DFT results

compound & space group & system & theory & remark & substitution energy [eV] \\
\hline
Cr23C6 & Fm-3m & Zr substituting for Cr (12-fold site), 1 in 23 & HSE06 & - & -0.55 \\
ScZr2Rh4Zn & No. 166 & Au on the Zn site, 1-in-4 replacement & r2SCAN & - & 0.16 \\
2H-niobium disulfide & - & vanadium on the Nb site, 1-in-8 replacement & rVV10 & - & 0.64 \\
TiNb6Ga & No. 38 & Zr on the Ti site, 1-in-4 replacement & HSE06 & - & 0.17 \\
LaY2Pd9 & No. 123 & Cu on the Pd site (site 2 of 4), 1-in-18 replacement & MACE-MPA-0 (machine-learned potential) & - & 0.69 \\
Ba2Mg6In & No. 12 & La on the Ba site, 1-in-8 replacement & PBEsol & - & 0.18 \\
TiCu7Al5 & No. 5 & Zn on the Al site (next to 6 Cu), 1-in-10 replacement & r2SCAN & - & 0.52 \\
EuAu5 & P6/mmm & Lu substituting for Eu, 1 in 6 & r2SCAN & doubtful: it includes the strain energy of another functional's geometry & 0.92 \\